Computed values

* 6H-BaO3Ru, for T = 300 K: DFT (r2SCAN) cubic forces at classical thermal displacements percent of harmonic 18, four phonon percent of heat carrying phonons scattering 14, tunnelling percent of conductivity 17
* BaF4Ni (Cmc2_1), for T = 300 K: r2SCAN+U cubic forces at classical thermal displacements percent of harmonic 22, four phonon percent of heat carrying phonons scattering 17, tunnelling percent of conductivity 24
* K2SnAs2S6 (P-3), at 300 K: r2SCAN+rVV10 cubic forces at classical thermal displacements percent of harmonic 19, four phonon percent of heat carrying phonons scattering 16, tunnelling percent of conductivity 13
* CN2O2Tm2 (P-3m1), for T = 600 K: DFT (r2SCAN) cubic forces at classical thermal displacements percent of harmonic 22, four phonon percent of heat carrying phonons scattering 17, tunnelling percent of conductivity 10
* RuB2 (Pmmn), at 300 K: DFT (r2SCAN) cubic forces at classical thermal displacements percent of harmonic 14, four phonon percent of heat carrying phonons scattering 5, tunnelling percent of conductivity 0.00
* Bi2O16Te2W3 (C2/c), for T = 300 K: DFT (r2SCAN) cubic forces at classical thermal displacements percent of harmonic 14, four phonon percent of heat carrying phonons scattering 13, tunnelling percent of conductivity 43
* sigma-phase AlNb2, for T = 600 K: DFT (r2SCAN) cubic forces at classical thermal displacements percent of harmonic 16, four phonon percent of heat carrying phonons scattering 4, tunnelling percent of conductivity 4
* AlFeIrTi (F-43m), for T = 300 K: DFT (r2SCAN) cubic forces at classical thermal displacements percent of harmonic 9, four phonon percent of heat carrying phonons scattering 2, tunnelling percent of conductivity 0.00